Sr2NiIr3Si4 (P-4m2) / DFT-r2SCAN / unsigned quadrupole coupling constant (QCC) of Ni: 4.58 MHz / highest Ni NQR frequency: 2.29 MHz
tetragonal AuCuSrP (No. 129) / DFT-r2SCAN / unsigned quadrupole coupling constant (QCC) of Cu: 8.01 MHz / highest Cu NQR frequency: 4.01 MHz / principal EFG component V$_{zz}$ at the P site: -1.26 ×10²¹ V/m² / P quadrupolar asymmetry parameter η$_{Q}$: 0.00
trigonal PuInCaCl$_{6}$ (No. 163) / r2SCAN+U / unsigned quadrupole coupling constant (QCC) of In: 3.59 MHz / highest In NQR frequency: 0.589 MHz / principal EFG component V$_{zz}$ at the Cl site: -3.91 ×10²¹ V/m² / Cl quadrupolar asymmetry parameter η$_{Q}$: 0.62 / unsigned quadrupole coupling constant (QCC) of Cl: 7.73 MHz / highest Cl NQR frequency: 4.10 MHz
monoclinic PtCaBaO$_{3}$ (No. 12) / DFT-r2SCAN / unsigned quadrupole coupling constant (QCC) of Ca: 2.44 MHz / highest Ca NQR frequency: 0.522 MHz
tetragonal CuIr$_{3}$Ca$_{2}$Ge$_{4}$ (No. 115) / DFT-r2SCAN / unsigned quadrupole coupling constant (QCC) of Cu: 21.0 MHz / highest Cu NQR frequency: 10.5 MHz
tetragonal SnInBiO$_{6}$ (No. 102) / DFT-r2SCAN / unsigned quadrupole coupling constant (QCC) of In: 124 MHz / highest In NQR frequency: 20.5 MHz / principal EFG component V$_{zz}$ at the Sn site: 5.50 ×10²¹ V/m² / Sn quadrupolar asymmetry parameter η$_{Q}$: 0.98
orthorhombic Zn$_{2}$Pd$_{2}$La$_{3}$Ge$_{4}$ (No. 71) / DFT-r2SCAN / unsigned quadrupole coupling constant (QCC) of Zn: 8.38 MHz / highest Zn NQR frequency: 2.42 MHz
orthorhombic NiLa$_{2}$B$_{10}$ (No. 55) / DFT-r2SCAN / unsigned quadrupole coupling constant (QCC) of Ni: 20.2 MHz / highest Ni NQR frequency: 11.2 MHz
TaBaF₇ (P2₁/c, #14) / DFT-r2SCAN / unsigned quadrupole coupling constant (QCC) of Ta: 374 MHz / highest Ta NQR frequency: 79.0 MHz
monoclinic CdSeCl (No. 10) / r2SCAN+rVV10 / unsigned quadrupole coupling constant (QCC) of Cl: 18.3 MHz / highest Cl NQR frequency: 9.21 MHz
tetragonal TiCuF$_{6}$ (No. 139) / r2SCAN+U / unsigned quadrupole coupling constant (QCC) of Ti: 20.5 MHz / highest Ti NQR frequency: 4.40 MHz
cubic TiS$_{2}$ (No. 227) / DFT-r2SCAN / unsigned quadrupole coupling constant (QCC) of S: 2.43 MHz / highest S NQR frequency: 1.21 MHz